{"compound": "alpha-alumina", "system": "Y_{Al}-C_{Al} pair", "method": "PBE0", "remark": "C_Al–Y_Al(-3) can rearrange into a lower defect; C_Al–Y_Al(-3) is lower with its parts further apart; C_Al–Y_Al(-3) has rearranged away from the named sites; the host may rearrange around C_Al(-3)", "binding energy (positive if they attract) (C_Al(-3) + Y_Al(0) → C_Al–Y_Al(-3)) [eV]": 0.70}
{"compound": "cubic Ba2BiScO6", "space_group": "No. 225", "method": "DFT-r2SCAN", "energy above hull [meV/atom]": 0.0, "cohesive energy [eV/atom]": 5.42, "density [g/cm³]": 7.04, "formation energy with spin-orbit coupling [eV/atom]": -2.630}
{"compound": "orthorhombic LuMgCrS4", "space_group": "No. 74", "method": "r2SCAN+rVV10", "shear modulus [GPa]": 29, "Young's modulus [GPa]": 78}
{"compound": "orthorhombic TiTa2Sn", "space_group": "No. 63", "method": "DFT-r2SCAN", "field gradient Vzz (Ti) [×10²¹ V/m²]": -2.91, "field gradient's asymmetry (Ti)": 0.61, "quadrupole coupling size (Ti) [MHz]": 17.4, "highest NQR line (Ti) [MHz]": 3.57, "field gradient Vzz (Sn) [×10²¹ V/m²]": 8.24, "field gradient's asymmetry (Sn)": 0.59}